HSE06 predicts that GaNOZn [Pca2_1] has a cell volume of 186.6 Å³ and a number of formula units Z of 4.
MACE-MPA-0 (machine-learned potential) gives Hf3Fe4Al [R-3m] a volume of the conventional unit cell (hexagonal axes) of 347.0 Å³ and a number of atoms in the cell of 24.
PET-OMat-S (machine-learned potential) predicts that B2IrMnP2 [P1] (remark: doubtful) has a unit cell volume of 68.06 Å³ and a number of atoms in the cell of 6.
r2SCAN predicts that MgIn2 [I41/amd] has a cell volume V of 571.2 Å³, a number of atoms in the cell of 24 and a volume per atom of 23.80 Å³.
PBE predicts that CdMg2O4Zn [P4/mmm] has a volume of the conventional unit cell of 89.46 Å³ and a number of atoms in the cell of 8.
r2SCAN+D3(BJ)-ATM+SOC gives Cl5K2Sc [P4/mmm] a conventional cell volume of 243.4 Å³ and a number of atoms in the cell of 8.
PBEsol gives cadmium hafnate [R3c] a volume of the conventional unit cell (hexagonal axes) of 379.9 Å³ and a number of formula units Z of 6.
PBEsol gives BrClCs2 [R-3m] a conventional cell volume (hexagonal axes) of 525.1 Å³ and a number of formula units Z of 3.
MACE-MPA-0+D3(BJ) (machine-learned potential) gives gadolinium tantalate [I4_1/a] a volume of the unit cell of 309.2 Å³, a number of formula units Z of 4 and a volume per atom of 12.88 Å³.
r2SCAN predicts that AlFe3Mn2 [Cmmm] has a unit cell volume of 150.1 Å³ and a number of atoms in the cell of 12.
PBE+U gives CdCoCr4O8 [F-43m] a volume of the conventional unit cell of 641.8 Å³ and a number of formula units Z of 4.
PBEsol predicts that AlIn3N4 [Pm] has a volume of the unit cell of 112.8 Å³, a number of formula units Z of 1 and a volume per atom of 14.10 Å³.